## YIr₂PdB (yttrium iridium palladium boride) in #123
DFT (r2SCAN) results
main component V_zz of the EFG tensor at Y: -4.09 ×10²¹ V/m²
η_Q(Y): 0.00
main component V_zz of the EFG tensor at Pd: -4.01 ×10²¹ V/m²
η_Q(Pd): 0.00
Pd quadrupolar coupling magnitude: 64.0 MHz
highest pure quadrupole resonance frequency of palladium: 19.2 MHz

## SrPb₂Te₃ (strontium lead telluride) in #164, in the unit cell of SrSn₂Te₃
DFT (r2SCAN) results
bulk modulus: 48 GPa